## Ba4InIrO8 (Cmmm), (111) surface, ending in O over 2 Ba
r2SCAN results
moment within spheres of topmost atoms (Ir): 0.74 μB

## Co3FeGa2 (P-3m1), (10-11) facet, half a plane of Ga termination above 3 Co
r2SCAN results
moment within spheres of topmost atoms (Fe): 2.92 μB